crystal	space group	method	result
SrAu2Al2	P4/nmm	PBEsol with spin–orbit coupling	electron–phonon coupling constant λ 0.51; percentage of the electron-phonon coupling constant λ from the three lowest branches 37 %; superconducting transition temperature 0.63 K; anisotropic superconducting transition temperature 0.67 K; critical temperature Tc estimated with McMillan's equation 0.79 K; Tc^AD 0.81 K
Ca2Ni2Zn3	C2/m	DFT-r2SCAN	electron–phonon coupling constant λ 0.33; percentage of the electron-phonon coupling constant λ from the three lowest branches 31 %; superconducting transition temperature 0.00 K; anisotropic superconducting transition temperature 0.00 K; renormalized Sommerfeld coefficient γ0(1 + λep) 12 mJ/(K² mol of formula units); N_↑(EF) + N_↓(EF) 0.52 per eV per atom
Sc3InO	Pm-3m	DFT-r2SCAN	electron–phonon coupling constant λ 0.35; percentage of the electron-phonon coupling constant λ from the three lowest branches 13 %; superconducting transition temperature 0.13 K; anisotropic superconducting transition temperature 0.28 K; critical temperature Tc estimated with McMillan's equation 0.15 K; Tc^AD 0.15 K
Sc4AgGa3	P4/mmm	DFT-r2SCAN	electron–phonon coupling constant λ 0.30; percentage of the electron-phonon coupling constant λ from the three lowest branches 44 %; superconducting transition temperature 0.00 K; anisotropic superconducting transition temperature 0.00 K; renormalized Sommerfeld coefficient γ0(1 + λep) 15 mJ/(K² mol of formula units); N_↑(EF) + N_↓(EF) 0.62 per eV per atom
UPdAs2	P4/nmm	DFT-PBEsol	spin-resolved e-ph coupling parameter λ (minority spin) 0.18; minority-spin transport electron-phonon coupling constant 0.29
SrAu2	Imma	DFT-r2SCAN	electron–phonon coupling constant λ 0.31; percentage of the electron-phonon coupling constant λ from the three lowest branches 44 %; superconducting transition temperature 0.00 K; anisotropic superconducting transition temperature 0.00 K; renormalized Sommerfeld coefficient γ0(1 + λep) 2.6 mJ/(K² mol of formula units); N_↑(EF) + N_↓(EF) 0.28 per eV per atom
YB	R-3m	DFT-r2SCAN	electron–phonon coupling constant λ 0.65; percentage of the electron-phonon coupling constant λ from the three lowest branches 52 %; superconducting transition temperature 4.2 K; anisotropic superconducting transition temperature 6.6 K; critical temperature Tc estimated with McMillan's equation 4.8 K; Tc^AD 4.9 K
Pd3Bi2S2	I213	PBEsol with spin–orbit coupling	electron–phonon coupling constant λ 0.40; percentage of the electron-phonon coupling constant λ from the three lowest branches 17 %; superconducting transition temperature 0.16 K; anisotropic superconducting transition temperature 0.15 K; critical temperature Tc estimated with McMillan's equation 0.18 K; Tc^AD 0.19 K